First-principles data

| compound | symmetry | method | heat of formation [eV per atom] |
|---|---|---|---|
| orthorhombic Zn3BeTeS3 | Amm2 | DFT (r2SCAN) | -0.86 |